HSE12+SOC gives RhLaC2 in Amm2 a unit cell volume of 118.7 Å³ and a number of atoms in the cell of 8.
DFT-PBEsol predicts that sodium sulfate in Cmcm has a unit cell volume of 349.2 Å³ and a number of formula units Z of 4.
DFT-r2SCAN gives BaNi2Sb2 in I4/mmm a volume of the conventional unit cell of 229.6 Å³ and a number of atoms in the cell of 10.
DFT-PBEsol gives RhBaCl6 in R-3m a cell volume (hexagonal axes) of 578.1 Å³ and a number of atoms in the cell of 24.
DFT-PBE predicts that RbBi2F7 in P-1 has a unit-cell volume (Z = 1) of 196.3 Å³ and a volume per atom of 19.63 Å³.
PET-OMat-S (machine-learned potential) gives PtPd in P-3m1 a unit cell volume (Z = 2) of 61.99 Å³.
DFT-PBE gives Pb3Zr5 in P6_3/mcm a unit cell volume of 381.3 Å³ and a number of atoms in the cell of 16.
SevenNet-l3i5 (machine-learned potential) gives cadmium selenide in P3_121 (remark: doubtful) a conventional cell volume (6 atoms) of 159.4 Å³ and a volume per atom of 26.56 Å³.
DFT-r2SCAN gives FeNiRh4In2 in P4/mmm a unit cell volume of 117.8 Å³, a number of formula units Z of 1 and a volume per atom of 14.73 Å³.
DFT-r2SCAN gives Ga5Zn6 in C2/m a cell volume (Z = 2) of 364.3 Å³.
r2SCANh gives cadmium uranate in P2_1/c a unit cell volume of 174.4 Å³, a number of atoms in the cell of 12 and a volume per atom of 14.53 Å³.
rSCAN gives Co6TiTa in I4mm a unit cell volume (16 atoms) of 190.2 Å³ and a volume per atom of 11.89 Å³.